[r²SCAN] (10-12)-oriented Hg2Li7 surface [No. 164] (remark: on (10−12), O nearest to Li, H to Hg): H2O dissociation barrier relative to the adsorbed molecule at the r2SCAN level = 0.32 eV, TS energy for H2O bond scission calculated with the r2SCAN meta-GGA = -0.418 eV
[r²SCAN] (131)-oriented IrMn2 surface [No. 63] (remark: on (131), O next to Mn, H to Ir and Mn): H2O dissociation barrier relative to the adsorbed molecule at the r2SCAN level = 0.52 eV, TS energy for H2O bond scission calculated with the r2SCAN meta-GGA = -0.033 eV